First-principles data

DFT-r2SCAN gives NaSeO₂F in No. 11 a density of 3.438 g/cm³, a mean distance to the nearest neighbour of 1.831 Å, a lattice constant a of 3.676 Å, a lattice constant b of 5.773 Å, a lattice constant c of 6.971 Å and a β of the conventional cell of 92.73 °.
DFT-r2SCAN gives Ba₂Ag₃GaGe₄ in No. 115 a density of 6.93 g/cm³.
DFT-r2SCAN predicts that CoPd₃Cu in No. 12 has a density of 10.8 g/cm³.
DFT-r2SCAN gives Zr₃ZnN in No. 63 a density of 6.85 g/cm³, an energy above competing phases of -55 meV/atom, a cohesive energy of 5.68 eV/atom and a states at Fermi level of 0.67 per eV per atom.
r2SCAN+rVV10 gives glassy Ge-Se-Sb (34 at.% Se and 25 at.% Sb, balance Ge) (remark: a learned potential made the glass) a density of 5.250 g/cm³, a Young's modulus of 35.468 GPa, a mean coordination of 3.117, a mean bond length of 2.577 Å and a formation energy of -0.023 eV/atom.
r2SCAN+rVV10 gives scrutinyite-type tin dioxide a density of 7.08 g/cm³, an energy above competing phases of 13 meV/atom and a cohesive energy of 4.99 eV/atom. As measured, SnO2 (cassiterite (rutile type), P42/mnm) has a density of 6.8 g/cm³. As measured, SnO2 (tetragonal, P42/mnm) has a cohesive energy of 4.7372 eV per atom (0 K).
r2SCAN+rVV10 gives glassy Ge-Sb-Se (34 at.% Sb and 31 at.% Se, balance Ge) (remark: a learned potential made the glass) a density of 5.358 g/cm³, a Young's modulus of 35.620 GPa, a mean coordination of 3.090, a mean bond length of 2.614 Å and a formation energy of -0.012 eV/atom.
DFT-r2SCAN predicts that V₂GaC MAX phase has a density of 6.48 g/cm³, an energy above competing phases of -59 meV/atom, a cohesive energy of 5.54 eV/atom and a states at Fermi level of 0.58 per eV per atom. When V2GaC (P63/mmc) is measured, the density is 6.39 g/cm³ (theoretical density from lattice parameters).
DFT-r2SCAN gives CuCo₂Al₃ in No. 139 a density of 6.166 g/cm³, a mean distance to the nearest neighbour of 2.452 Å, a lattice constant a of 4.016 Å, a lattice constant c of 17.52 Å and a mean distance from the Cu site to its 8 nearest neighbours of 2.498 Å.
r2SCAN+rVV10 gives MnAsSe₃ in No. 12 a density of 4.95 g/cm³, an energy above competing phases of 75 meV/atom and a cohesive energy of 3.31 eV/atom.
DFT-r2SCAN predicts that CoPd₅Pb₂Bi₂Se₄ in No. 5 has a density of 9.37 g/cm³, an energy above competing phases of 44 meV/atom and a states at Fermi level of 0.28 per eV per atom.
DFT-r2SCAN gives pyrochlore lutetium pyrogermanate a density of 8.53 g/cm³, an energy above competing phases of -41 meV/atom and a cohesive energy of 6.14 eV/atom.